{"formula": "U2PN2", "sg": "P-3m1", "xc": "DFT (r2SCAN)", "absorptive part of the interband relative permittivity at 3 eV": 13, "absorptive part of the interband relative permittivity at 5 eV": 7.1}
{"formula": "Sc3MgAl2", "sg": "P4/mmm", "xc": "DFT (r2SCAN)", "absorptive part of the interband relative permittivity at 0.5 eV": 21, "absorptive part of the interband relative permittivity at 0.75 eV": 20, "absorptive part of the interband relative permittivity at 1 eV": 26, "absorptive part of the interband relative permittivity at 1.25 eV": 30, "absorptive part of the interband relative permittivity at 1.5 eV": 35, "absorptive part of the interband relative permittivity at 2 eV": 24}
{"formula": "CoVHf", "sg": "Imma", "xc": "DFT (r2SCAN)", "absorptive part of the interband relative permittivity at 3 eV": 19, "absorptive part of the interband relative permittivity at 5 eV": 9.2}
{"formula": "BaMg5Cu2", "sg": "Immm", "xc": "DFT (r2SCAN)", "absorptive part of the interband relative permittivity at 3 eV": 6.2, "absorptive part of the interband relative permittivity at 5 eV": 1.9}
{"formula": "Li2Sc2PdPtAl2", "sg": "P-4m2", "xc": "DFT (r2SCAN)", "absorptive part of the interband relative permittivity at 0.5 eV": 19, "absorptive part of the interband relative permittivity at 0.75 eV": 5.8, "absorptive part of the interband relative permittivity at 1 eV": 3.2, "absorptive part of the interband relative permittivity at 1.25 eV": 2.4, "absorptive part of the interband relative permittivity at 1.5 eV": 2.0, "absorptive part of the interband relative permittivity at 2 eV": 19}
{"formula": "ThCr2Si2-type Co2SrSi2", "xc": "DFT (r2SCAN)", "absorptive part of the interband relative permittivity at 0.5 eV": 19, "absorptive part of the interband relative permittivity at 0.75 eV": 21, "absorptive part of the interband relative permittivity at 1 eV": 23, "absorptive part of the interband relative permittivity at 1.25 eV": 25, "absorptive part of the interband relative permittivity at 1.5 eV": 17, "absorptive part of the interband relative permittivity at 2 eV": 13}
{"formula": "Sc2Zn16Al", "sg": "R3m", "xc": "DFT (r2SCAN)", "absorptive part of the interband relative permittivity at 3 eV": 26, "absorptive part of the interband relative permittivity at 5 eV": 5.0}
{"formula": "PdAl2", "sg": "Pnma", "xc": "DFT (r2SCAN)", "absorptive part of the interband relative permittivity at 3 eV": 20, "absorptive part of the interband relative permittivity at 5 eV": 6.3}
{"formula": "Pt7Ba3B2", "sg": "R-3m", "xc": "DFT (r2SCAN)", "absorptive part of the interband relative permittivity at 3 eV": 11, "absorptive part of the interband relative permittivity at 5 eV": 7.0}
{"formula": "In3Au10", "sg": "P63/m", "xc": "DFT (r2SCAN)", "absorptive part of the interband relative permittivity at 0.5 eV": 77, "absorptive part of the interband relative permittivity at 0.75 eV": 68, "absorptive part of the interband relative permittivity at 1 eV": 29, "absorptive part of the interband relative permittivity at 1.25 eV": 17, "absorptive part of the interband relative permittivity at 1.5 eV": 11, "absorptive part of the interband relative permittivity at 2 eV": 8.0}
{"formula": "Y3NiZn3Ge2", "sg": "P-62m", "xc": "DFT (r2SCAN)", "absorptive part of the interband relative permittivity at 0.5 eV": 23, "absorptive part of the interband relative permittivity at 0.75 eV": 26, "absorptive part of the interband relative permittivity at 1 eV": 26, "absorptive part of the interband relative permittivity at 1.25 eV": 23, "absorptive part of the interband relative permittivity at 1.5 eV": 22, "absorptive part of the interband relative permittivity at 2 eV": 19}
{"formula": "Zr2AgZn", "sg": "P4/mmm", "xc": "DFT (r2SCAN)", "absorptive part of the interband relative permittivity at 0.5 eV": 44, "absorptive part of the interband relative permittivity at 0.75 eV": 34, "absorptive part of the interband relative permittivity at 1 eV": 37, "absorptive part of the interband relative permittivity at 1.25 eV": 33, "absorptive part of the interband relative permittivity at 1.5 eV": 23, "absorptive part of the interband relative permittivity at 2 eV": 14}